Computed values

| Crystal | Space group | Theory | Result |
|---|---|---|---|
| Ca3Zn2In | Cmmm | r²SCAN | energy above hull 45 meV/atom; cohesive energy 2.28 eV/atom; states at Fermi level 0.55 per eV per atom; unenhanced Sommerfeld coefficient 7.74 mJ/(mol K²); density 3.93 g/cm³ |
| tetragonal AlCu<sub>3</sub>Ga<sub>4</sub>Sr<sub>2</sub> | P-4m2, tetragonal | r²SCAN | energy above hull 85 meV/atom; cohesive energy 3.38 eV/atom; states at Fermi level 0.40 per eV per atom; unenhanced Sommerfeld coefficient 9.5 mJ/(mol K²); density 5.82 g/cm³ |
| orthorhombic As<sub>2</sub>CdEu<sub>2</sub> | Cmc2<sub>1</sub>, orthorhombic | r2SCAN+rVV10 | energy above hull 0.0 meV/atom; cohesive energy 3.61 eV/atom; states at Fermi level 0.10 per eV per atom; unenhanced Sommerfeld coefficient 1.15 mJ/(mol K²); density 7.06 g/cm³ |
| monoclinic CFe<sub>2</sub>Ga<sub>2</sub>Sc<sub>2</sub> | C2/m, monoclinic | r²SCAN | energy above hull 8 meV/atom; cohesive energy 4.84 eV/atom; states at Fermi level 0.40 per eV per atom; unenhanced Sommerfeld coefficient 6.65 mJ/(mol K²); density 5.61 g/cm³ |
| tetragonal MnPd<sub>9</sub>Ta<sub>2</sub> | P4/mmm, tetragonal | r²SCAN | energy above hull 21 meV/atom; cohesive energy 5.13 eV/atom; states at Fermi level 0.21 per eV per atom; unenhanced Sommerfeld coefficient 6.0 mJ/(mol K²); density 12.56 g/cm³; formation energy with spin-orbit coupling -0.463 eV/atom |
| NbCr4Al | F-43m | r²SCAN | energy above hull 220 meV/atom; cohesive energy 3.91 eV/atom; states at Fermi level 0.42 per eV per atom; unenhanced Sommerfeld coefficient 5.94 mJ/(mol K²); density 6.91 g/cm³ |
| tetragonal AlIr<sub>4</sub>Mg<sub>3</sub> | P4/mmm, tetragonal | r²SCAN | energy above hull 57 meV/atom; cohesive energy 5.18 eV/atom; states at Fermi level 0.45 per eV per atom; unenhanced Sommerfeld coefficient 8.48 mJ/(mol K²); density 12.54 g/cm³; formation energy with spin-orbit coupling -0.503 eV/atom |
| tetragonal Au<sub>4</sub>Sc<sub>3</sub> | I4/mmm, tetragonal | r²SCAN | energy above hull 82 meV/atom; cohesive energy 4.47 eV/atom; states at Fermi level 0.43 per eV per atom; unenhanced Sommerfeld coefficient 7.00 mJ/(mol K²); density 11.37 g/cm³; formation energy with spin-orbit coupling -0.802 eV/atom |
| orthorhombic Au<sub>2</sub>CuLa<sub>3</sub> | Cmmm, orthorhombic | r²SCAN | energy above hull 66 meV/atom; cohesive energy 4.35 eV/atom; states at Fermi level 0.75 per eV per atom; unenhanced Sommerfeld coefficient 10.56 mJ/(mol K²); density 9.27 g/cm³; formation energy with spin-orbit coupling -0.605 eV/atom |
| hexagonal Au<sub>10</sub>In<sub>3</sub> | P6<sub>3</sub>/m, hexagonal | r²SCAN | energy above hull 0.0 meV/atom; cohesive energy 3.32 eV/atom; states at Fermi level 0.29 per eV per atom; unenhanced Sommerfeld coefficient 9.0 mJ/(mol K²); density 16.18 g/cm³; formation energy with spin-orbit coupling -0.131 eV/atom |
| rhombohedral Ce<sub>3</sub>NaO<sub>8</sub>Rb<sub>4</sub> | R-3m, rhombohedral | r2SCAN+U | energy above hull 12 meV/atom; states at Fermi level 0.73 per eV per atom; unenhanced Sommerfeld coefficient 27.5 mJ/(mol K²); density 5.23 g/cm³ |
| cubic RhTiV<sub>2</sub> | F-43m, cubic | r²SCAN | energy above hull 67 meV/atom; cohesive energy 5.25 eV/atom; states at Fermi level 0.60 per eV per atom; unenhanced Sommerfeld coefficient 5.68 mJ/(mol K²); density 7.41 g/cm³ |
| orthorhombic Au<sub>2</sub>SnSr | Pnma, orthorhombic | r²SCAN | energy above hull 30 meV/atom; cohesive energy 3.61 eV/atom; states at Fermi level 0.34 per eV per atom; unenhanced Sommerfeld coefficient 3.20 mJ/(mol K²); density 9.96 g/cm³; formation energy with spin-orbit coupling -0.631 eV/atom |
| tetragonal Ba<sub>5</sub>Mg<sub>4</sub>Zn | P4/mmm, tetragonal | r²SCAN | energy above hull 33 meV/atom; cohesive energy 1.92 eV/atom; states at Fermi level 0.76 per eV per atom; unenhanced Sommerfeld coefficient 17.9 mJ/(mol K²); density 3.51 g/cm³ |
| orthorhombic BeTa | Cmcm, orthorhombic | r²SCAN | energy above hull 13 meV/atom; cohesive energy 6.09 eV/atom; states at Fermi level 0.60 per eV per atom; unenhanced Sommerfeld coefficient 2.84 mJ/(mol K²); density 12.09 g/cm³; formation energy with spin-orbit coupling -0.213 eV/atom |
| tetragonal AlScZr<sub>2</sub> | P4/mmm, tetragonal | r²SCAN | energy above hull 32 meV/atom; cohesive energy 5.02 eV/atom; states at Fermi level 1.01 per eV per atom; unenhanced Sommerfeld coefficient 9.48 mJ/(mol K²); density 5.03 g/cm³ |
| Sr12Au6In | Im-3 | r²SCAN | energy above hull 58 meV/atom; cohesive energy 2.91 eV/atom; states at Fermi level 0.81 per eV per atom; unenhanced Sommerfeld coefficient 36.3 mJ/(mol K²); density 5.65 g/cm³; formation energy with spin-orbit coupling -0.569 eV/atom |
| tetragonal AlMn<sub>2</sub>Ni<sub>9</sub> | P4/mmm, tetragonal | r²SCAN | energy above hull 6 meV/atom; cohesive energy 4.60 eV/atom; states at Fermi level 0.52 per eV per atom; unenhanced Sommerfeld coefficient 14.8 mJ/(mol K²); density 8.30 g/cm³ |
| monoclinic AuLa<sub>3</sub>ORh | P2<sub>1</sub>/m, monoclinic | r²SCAN | energy above hull 48 meV/atom; cohesive energy 5.48 eV/atom; states at Fermi level 0.55 per eV per atom; unenhanced Sommerfeld coefficient 7.74 mJ/(mol K²); density 7.50 g/cm³; formation energy with spin-orbit coupling -1.561 eV/atom |
| monoclinic Cu<sub>4</sub>Zn | C2/m, monoclinic | r²SCAN | energy above hull 14 meV/atom; cohesive energy 3.46 eV/atom; states at Fermi level 0.28 per eV per atom; unenhanced Sommerfeld coefficient 3.30 mJ/(mol K²); density 8.97 g/cm³ |
| tetragonal InNYZr<sub>2</sub> | P4/mmm, tetragonal | r²SCAN | energy above hull 99 meV/atom; cohesive energy 5.54 eV/atom; states at Fermi level 0.72 per eV per atom; unenhanced Sommerfeld coefficient 8.50 mJ/(mol K²); density 6.81 g/cm³ |
| tetragonal AlCu<sub>7</sub>La<sub>2</sub> | P-4m2, tetragonal | r²SCAN | energy above hull 65 meV/atom; cohesive energy 4.04 eV/atom; states at Fermi level 0.50 per eV per atom; unenhanced Sommerfeld coefficient 11.8 mJ/(mol K²); density 7.16 g/cm³ |
| orthorhombic Co<sub>2</sub>RuZr<sub>3</sub> | Cmmm, orthorhombic | r²SCAN | energy above hull 8 meV/atom; cohesive energy 5.91 eV/atom; states at Fermi level 0.51 per eV per atom; unenhanced Sommerfeld coefficient 7.14 mJ/(mol K²); density 8.10 g/cm³ |
| WPd2Au | P4/mmm | r²SCAN | energy above hull 26 meV/atom; cohesive energy 4.96 eV/atom; states at Fermi level 0.48 per eV per atom; unenhanced Sommerfeld coefficient 4.56 mJ/(mol K²); density 15.76 g/cm³; formation energy with spin-orbit coupling -0.054 eV/atom |